First-principles data

HSE06 gives orthorhombic HfIn₅ (space group Cmmm, #65) a lowest ω_opt(Γ) (< 0 if imaginary) of 36.05 cm-1.